Simulation summary

When tetragonal TiAl2Si (space group I4/mmm) is calculated with HSE06, the cell volume V (8 atoms) is 118.3 Å³.

We ran r²SCAN+D3(BJ) on rhombohedral Sb3AsTe3 (space group R-3m) and found that its cell volume V (hexagonal axes) is 1276 Å³, its number of atoms in the cell is 42 and its volume per atom is 30.39 Å³.

When triclinic CsRbCd2SbAs (space group P1) is calculated with r²SCAN, the cell volume V (24 atoms) is 804.8 Å³.

When Mn3Fe3Si2 (space group R3m) is calculated with r²SCAN, the cell volume V (hexagonal axes) is 285.8 Å³ and the number of formula units Z is 3.

We ran GGA-PBEsol on PdAuBi8 (space group C222) and found that its cell volume V (Z = 2) is 565.3 Å³ and its volume per atom is 28.27 Å³.

When triclinic KLiCuPO4 (space group P1) is calculated with HSE06, the cell volume V (Z = 3) is 330.0 Å³ and the volume per atom is 13.75 Å³.

We ran GGA-PBEsol on trigonal HfVSi2C4 (space group P3m1) and found that its cell volume V (Z = 1) is 94.42 Å³.

When tetragonal Y2Ni3RhP4 (space group P-4m2) is calculated with r²SCAN, the cell volume V (10 atoms) is 146.2 Å³.